crystal  space group  case  functional  result
CeNiTl  No. 189  element: Ni  PBEsol, harmonic  ratio of the lowest phonon gap's upper edge to its lower (1 if there is no gap) by PBEsol 1.26; zero-point energy by PBEsol 19.8 meV per atom; vibrational entropy at 298 K by PBEsol 131.7 J/(mol K); mean frequency of Ni's vibrations by PBEsol 126 cm⁻¹; mean force constant of Ni by PBEsol 59 N/m; root-mean-square displacement of Ni along one axis at 0 K by PBEsol 0.0508 Å
Ra2LaAsO6  No. 225  -  PBEsol, harmonic  ratio of the lowest phonon gap's upper edge to its lower (1 if there is no gap) by PBEsol 1.07; zero-point energy by PBEsol 53.0 meV per atom; vibrational entropy at 298 K by PBEsol 255 J/(mol K); frequency of the octahedra's tilt (negative if imaginary) by PBEsol 125 cm⁻¹
GdNi7O12  No. 204  -  PBEsol, harmonic  ratio of the lowest phonon gap's upper edge to its lower (1 if there is no gap) by PBEsol 1.02; zero-point energy by PBEsol 67.6 meV per atom; vibrational entropy at 298 K by PBEsol 362 J/(mol K)
Y2Ru3Ge5  No. 72  element: Y  PBEsol, harmonic  ratio of the lowest phonon gap's upper edge to its lower (1 if there is no gap) by PBEsol 1.03; zero-point energy by PBEsol 31.9 meV per atom; vibrational entropy at 298 K by PBEsol 325 J/(mol K); mean frequency of Y's vibrations by PBEsol 134 cm⁻¹; mean force constant of Y by PBEsol 102 N/m; root-mean-square displacement of Y along one axis at 0 K by PBEsol 0.0394 Å
ThFe2B2  Fddd  -  PBEsol, harmonic  ratio of the lowest phonon gap's upper edge to its lower (1 if there is no gap) by PBEsol 1.11; zero-point energy by PBEsol 61.9 meV per atom; vibrational entropy at 298 K by PBEsol 114.5 J/(mol K)